First-principles data

With HSE06 hybrid DFT, we obtain for BiMg2VO6 (Cmcm) a calculated band gap of 4.74 eV.